{"formula": "tetragonal SrBi2Ta2O9", "case": "O 1s", "xc": "HSE", "EB referred to the valence-band maximum (VBM) [eV]": 526.67}